Calculated properties

Crystal & Symmetry & Case & Theory & ΔE_S* (HSE06) [eV] \\
\hline
Cu3As & Pm-3m & (111) surface & the study of adsorption in HSE06 (starting from r2SCAN's structures) & -0.32 \\